Pd5TlAs in P4/mmm by r2SCAN meta-GGA → mean atomic volume 16.5 Å³ per atom
Im-3m Nb (110)/Fm-3m CdF2 (110) junction, coincidence cell 2 by r²SCAN+rVV10 → shortest nearest-neighbour distance across the interface 2.13 Å, interface dipole 0.933 eV
Mg2Zn5Ga3 in Ibam by r2SCAN meta-GGA → ratio of absorption cross-section to particle volume for a small sphere suspended in water at wavelengths of 400 to 700 nm 9.4 μm²/μm³, ratio of absorption cross-section to particle volume for a small sphere suspended in water at wavelengths of 700 to 1350 nm 2.9 μm²/μm³
Zn2Sn2As3N in C2, Al-on-Sn substitution by r²SCAN with HSE06 band edges → charge-state transition level (0/−) referenced to the VBM 0.01 eV, charge-state transition level (0/−) under the CBM 0.27 eV
Be2Zn5S5Te2 in R3m by r2SCAN meta-GGA → mean atomic volume 20.6 Å³ per atom
Ti2Rh in I4/mmm, +1% biaxial strain in the (100) plane by r2SCAN meta-GGA → lattice parameter c 9.904 Å, density 7.139 g/cm3, mean nearest-neighbor separation 2.686 Å, d_min(Rh–first shell) 2.686 Å, distance from Rh to its farthest first-shell neighbor 2.686 Å, out-of-plane strain ε_⊥ for the (100) orientation -0.683 % [measured: unstrained Ti2Rh (MoSi2 type, I4/mmm): a = 3.078, c = 9.882 Å; unstrained Ti2Rh (phase not stated): density = 6.76 g/cm³]
TiPt8(411) surface in I4/mmm by r2SCAN meta-GGA → electron work function 5.29 eV
La2NpO6 in C2/m by r2SCAN meta-GGA → net magnetic moment μ 0.11 μB per atom
Au2Ge2BiSb in Pm by HSE06 hybrid DFT (remark: doubtful: it relaxed to a cell whose proportions differ from the given one's by over 8%) → lowest optical phonon frequency at Γ (imaginary shown as negative) 36.62 cm⁻¹
Sr4ZnRe2O12 in R-3m, negative charge carriers (e⁻) by HSE06 + spin-orbit coupling → S (900 K, doping 1e+18 cm⁻³) -814 μV/K, S (900 K, doping 1e+19 cm⁻³) -616 μV/K, S (900 K, doping 1e+20 cm⁻³) -417 μV/K, S (900 K, doping 1e+21 cm⁻³) -218 μV/K
YFe3Ga2 in P6/mmm by r2SCAN meta-GGA → E_form -0.25 eV atom⁻¹
Sn4AsSe3 in I4/mmm by r²SCAN+rVV10 → orbital-resolved DOS at E_F for Sn 5s (eV⁻¹ per Sn atom) 0.15, orbital-resolved DOS at E_F for Sn 5p (eV⁻¹ per Sn atom) 0.17, orbital-resolved DOS at E_F for As 4s (eV⁻¹ per As atom) 0.049, orbital-resolved DOS at E_F for As 4p (eV⁻¹ per As atom) 0.65, orbital-resolved DOS at E_F for Se 4p (eV⁻¹ per Se atom) 0.18